We ran DFT (r2SCAN) on Pd5TiGe in P4/mmm and found that its energy below which phonons contribute half of the electrical resistivity at 77 K is 15 meV. When TlHf2C in P6_3/mmc is calculated with PBEsol + spin-orbit coupling, the energy below which phonons contribute half of the electrical resistivity at 77 K is 12 meV. We ran DFT (r2SCAN) on ZnPd2 in Pnma and found that its energy below which phonons contribute half of the electrical resistivity at 77 K is 12 meV. We ran PBEsol + spin-orbit coupling on Sc8Te in P-62m and found that its energy below which phonons contribute half of the electrical resistivity at 77 K is 13 meV. When AgMgY in P-62m is calculated with DFT (r2SCAN), the energy below which phonons contribute half of the electrical resistivity at 77 K is 10 meV. When Al4Pt3IrLa2 in P-4m2 is calculated with PBEsol + spin-orbit coupling, the energy below which phonons contribute half of the electrical resistivity at 77 K is 9.3 meV. We ran DFT (r2SCAN) on Ti6O in P-31c and found that its energy below which phonons contribute half of the electrical resistivity at 77 K is 16 meV. We ran DFT (r2SCAN) on GaCuPt6 in Fm-3m and found that its energy below which phonons contribute half of the electrical resistivity at 77 K is 9.6 meV. When Pd5CaAs2 in Immm is calculated with DFT (r2SCAN), the energy below which phonons contribute half of the electrical resistivity at 77 K is 9.0 meV. When ordered W0.75Mo0.25 in P4/mmm is calculated with DFT (r2SCAN), the energy below which phonons contribute half of the electrical resistivity at 77 K is 20 meV. We ran PBEsol + spin-orbit coupling on GaHf2 in I4/mcm and found that its energy below which phonons contribute half of the electrical resistivity at 77 K is 11 meV. When Mo2Si in I4/mcm is calculated with DFT (r2SCAN), the energy below which phonons contribute half of the electrical resistivity at 77 K is 18 meV.